First-principles data

Within r2SCAN+rVV10 with HSE06 band edges, the tetragonal ZnF2(101)/orthorhombic Mg2PN3(100) interface is found to have a valence band offset Ev(ZnF2) − Ev(Mg2PN3) of -2.75 eV and a conduction band offset Ec(ZnF2) − Ec(Mg2PN3) of -1.75 eV. Within DFT-r2SCAN, YMgAu4Ga2 (space group R-3m) is found to have a bulk modulus B of 97 GPa. Within r2SCAN with spin–orbit coupling, Ac6TeO12 (space group R-3) is found to have a valence-band spin-splitting energy of 0.00 meV, a spin-splitting parameter α of the valence band of 0.00 eV Å, a spin splitting of the conduction band of 0.00 meV and a spin-splitting parameter α of the conduction band of 0.00 eV Å. A configurationally random alloy of CaMo0.25Se0.75O4 (space group I4_1/a) was studied in DFT-r2SCAN, where its mixing energy equals 0.0 meV/atom, its symmetric Margules parameter W equals -0.001 eV per shared site, its ρ equals 4.13 g/cm^3 and its (V − V_Vegard)/V_Vegard equals 0.1 %. Within DFT-r2SCAN, Cr2MoVN4 (space group P3m1) (+1.6% biaxial strain in the (0001) plane) is found to have a N(E) within ~0.2 eV of EF of 0.535 states/eV per atom, an elastic strain energy of 9.589 meV/atom and an average in-plane stress (tensile positive) of 10.79 GPa. Within DFT-r2SCAN, Mg8IrCu2 (space group C2/m) is found to have a ρλ along the worst axis of 18.1 ×10⁻¹⁶ Ω m². Co5Ga3 (space group Cmmm) was studied in DFT-r2SCAN, where its closest Co–Ga contact distance equals 2.43 Å and its Co–Co nearest-neighbor distance equals 2.45 Å. Within DFT-HSE06, Mg2BeGa4Al2Te12 (space group C2) is found to have a calculated minimum direct energy gap of 2.34 eV and a calculated fundamental gap including spin–orbit effects of 1.91 eV. PbSi4C (space group Imm2) was studied in DFT-r2SCAN, where its minimum optical phonon frequency ω_min at the Γ point (imaginary modes negative) equals 73.95 cm^-1. Within r2SCAN+rVV10, CsNiPaSe3 (space group P2_1/m) is found to have a Cs 5p orbital occupancy per atom of 6.0, a Cs 5p-band center vs. EF (occupied states) of -9.61 eV, a Ni 3d orbital occupancy per atom of 8.8, a Ni 3d-band center vs. EF (occupied states) of -1.58 eV, a Pa 6d orbital occupancy per atom of 2.9 and a Pa 5f orbital occupancy per atom of 1.7. K3Tl3ZnF8 (space group R-3m) was studied in DFT-r2SCAN, where its mean Bader effective charge QB of K equals 0.88 e, its mean Bader effective charge QB of Tl equals 0.83 e, its mean Bader effective charge QB of Zn equals 1.49 e and its mean Bader effective charge QB of F equals -0.83 e. Pb2Cr3As2O2 (space group I-4m2) (-3% biaxial strain in the (001) plane, other dimensions held) was studied in DFT-PBEsol (remark: doubtful), where its elastic strain energy equals 22.56 meV/atom. C7H7BN2O (space group P21/c) was studied in r2SCAN+rVV10, where its effective mass of electrons equals 7.90 m0. Within DFT-PBEsol, tin substituting for indium (Sn_{In}) in Sc4InAlN6 (space group P3m1) (1 in 4) (remark: doubtful) is found to have an energy of substitution of 0.05 eV. CaRhGeSi2 (space group I4mm) was studied in DFT-r2SCAN (remark: metallic, and in good metals electrons carry most of the heat), where its carrier thermal conductivity at 300 K according to the Wiedemann–Franz law equals 17 W/mK, its bulk/shear modulus ratio equals 3.42, its speed of sound (longitudinal) equals 5.34 km s⁻¹, its transverse wave speed cT equals 2.45 km s⁻¹, its mean sound velocity vm equals 2.76 km s⁻¹, its θ_Debye equals 314 K and its glass limit of κ_lat equals 0.84 W/mK. Experimentally, ZnO (P63mc) has a shear modulus of 45.6 GPa (polycrystal, 298 K), a Young's modulus of 123 GPa (298 K, isotropic average from single-crystal elastic constants), a Poisson's ratio of 0.353 (wurtzite, Voigt average from measured single-crystal stiffnesses), a C11 of 209 GPa (zincite, single crystal, 298 K), a C12 of 121.1 GPa (zincite, single crystal, 298 K) and a C13 of 105.1 GPa (zincite, single crystal, 298 K). Within r2SCAN+rVV10, B4 ZnO is found to have a shear modulus (isotropic average) of 40.1 GPa, an orientation-averaged Young's modulus of 111 GPa, an isotropic transverse contraction ratio of 0.380, an elastic constant C11 of 211 GPa, an elastic constant C12 of 134 GPa and an elastic constant C13 of 119 GPa. Within DFT-r2SCAN, Sr2BiNbO6 (space group P4mm) is found to have a Bi 6s orbital occupancy per atom of 1.7, a mean energy of the filled bismuth 6s states measured from the valence band edge of -8.60 eV, a Bi 6p orbital occupancy per atom of 1.3, a mean energy of the filled bismuth 6p states measured from the valence band edge of -4.99 eV, a Nb 4d orbital occupancy per atom of 2.6 and a mean energy of the filled niobium 4d states measured from the valence band edge of -5.19 eV. Within r2SCAN+rVV10 with HSE06 band edges, N on Se's site in WMoTe2Se2 (space group P-6m2) (in the growth that favours it most) is found to have a defect formation energy E^f for a mid-gap Fermi level of 1.50 eV. Within DFT-r2SCAN, ZrRuGa2 (space group P2_1/m) is found to have a Ga–Ga nearest-neighbor distance of 2.50 Å, a closest Ru–Ga contact distance of 2.55 Å and a closest Zr–Ru contact distance of 2.73 Å. Fr2US4 (space group I4/mmm) was studied in r2SCAN+rVV10, where its average volume per atom equals 33.9 A^3/atom. Within r2SCAN with spin–orbit coupling, holes in rhombohedral NaAsF6 (space group R-3) (remark: The holes are so heavy that they may hop rather than move in bands, which the calculation assumes) is found to have a maximum power factor per unit relaxation time (PF/τ) at 300 K of 3.4 ×10¹⁰ W/(m K² s), a maximum power factor per unit relaxation time (PF/τ) at 600 K of 3.4 ×10¹⁰ W/(m K² s) and a maximum power factor per unit relaxation time (PF/τ) at 900 K of 3.1 ×10¹⁰ W/(m K² s). Ta2VN5 (space group Pbca) was studied in DFT-r2SCAN, where its formation enthalpy equals -1.09 eV atom⁻¹. Within DFT-r2SCAN, NiSnSb (space group Pmn2_1) is found to have an average volume per atom of 20.8 A^3/atom. LiBH4 (space group Ama2) was studied in DFT-r2SCAN, where its effective mass of electrons equals 0.72 m0.